We ran PBEsol on triclinic MoO6Sr2W (#2) and found that its conventional cell volume (10 atoms) is 124.1 Å³ and its volume per atom is 12.41 Å³.